DFT results

Formula, Space group, Theory, Result
ordered Ga0.25Al0.5In0.25As0.5P0.25Sb0.25, "Pm, no. 6", BEEF-vdW, unit cell volume 209.8 Å³; number of atoms in the cell 8
Cu1 Pt1 Ta1, "Imm2, no. 44", DFT-r2SCAN, unit cell volume 88.74 Å³; number of formula units Z 2